Calculated properties

According to HSE, a (001) film of CeTeCl (about 8 Å thick, with O for the outermost Te) (remark: doubtful) has a calculated VBM–CBM gap of 2.43 eV.
At the r2SCAN with HSE06 band edges level, the W_Al defect in wurtzite AlN (under the most favorable growth conditions for the defect) shows a defect formation energy ΔH_D,q (q = -3, E_F = E_V) of 20.55 eV.
At the r²SCAN level, W4Mo5Cr [P4/mmm] shows a heat of formation of 0.06 eV per atom.
At the r2SCAN+rVV10 level, the (11-1) face of Sb4CO16P3 [Cm] (remark: perhaps lowered by a distortion) shows a surface energy of 0.42 J/m^2.
According to r2SCAN with spin–orbit coupling, valence-band holes in Ca2SrO3 [P-3m1] has a S at carrier concentration 1e+18 cm⁻³ and T = 300 K of 654 uV/K, a S at carrier concentration 1e+19 cm⁻³ and T = 300 K of 457 uV/K, a S at carrier concentration 1e+20 cm⁻³ and T = 300 K of 267 uV/K and a S at carrier concentration 1e+21 cm⁻³ and T = 300 K of 110 uV/K.
At the HSE level, the (001) surface of CaReO4Cl·2H2O [Cmcm] (ending in O over CaReO2Cl, from the bulk band edges) shows a surface electron affinity χ of 3.47 eV.
At the r²SCAN level, HfMg2O4 [C2/m] shows an average linear thermal expansion coefficient at 300 K of 7.1 10⁻⁶/K, a mean coefficient of linear thermal expansion from 300 to 1000 K of 8.8 10⁻⁶/K, a mean linear CTE at 300 K (full QHA) of 7.3 10⁻⁶/K, a Grüneisen parameter γ at 300 K of 1.22, a rate of pressure rise with temperature at constant volume at 300 K of 2.9 MPa/K and a zero-point volume expansion of 0.80 % of volume.
According to HSE, the V_Sn^0 defect (site 2 of 3) in Sn3SbBi3 [P-1] (pure-element reservoirs, 28-atom supercell) (remark: doubtful: it includes the strain energy of another functional's geometry) has an E_form of 0.37 eV.
At the r2SCAN+rVV10 level, C2H8N5O3P [P21/c] shows an energy above the convex hull of 131 meV per atom, an energy of cohesion of 4.33 eV per atom and a crystallographic density D_x of 1.74 g/cm3.
According to r²SCAN, ZrCrAl [Imma] has a Zr-site V_zz of -3.16 ×10²¹ V/m², an EFG asymmetry (Zr) of 0.37, an absolute value of the nuclear quadrupole coupling constant of zirconium of 13.5 MHz, a max. NQR freq. (Zr) of 3.94 MHz, a Cr-site V_zz of -2.45 ×10²¹ V/m² and an EFG asymmetry (Cr) of 0.25.
According to HSE, InZnMg3 [C2/m] (remark: doubtful) has a DOS within ~0.2 eV of E_F of 0.293 states/eV per atom.
At the r2SCAN+rVV10 and r2SCAN level, NaBO4H4 [P2_1/c] shows a frequency of the strongest IR mode of 3284 cm-1, an IR intensity of the most intense mode of 1490 km/mol, a total intensity of the IR-active modes of 7208 km/mol and a maximum polar-mode LO frequency ω_LO of 3784 cm-1.
At the LDA+SOC level, AuIrV6 [Pm-3] shows a DOS within ~0.2 eV of E_F of 1.133 states/eV per atom.
According to GGA-PBEsol, NbTi3O8 [Cmmm] has a net magnetic moment μ of 0.08 μ_B/atom.
At the r²SCAN level, the (10-1) face of CrKP2S7 [C2] (S termination above S, P, S, KCrS3, S and P) shows a surface energy of 0.26 J/m^2.
According to r²SCAN, WYN3 [Cmcm] has a one-third of the trace of the high-frequency dielectric tensor of 7.410 and a long-wavelength refractive index n_∞ averaged over polarisation directions of 2.722.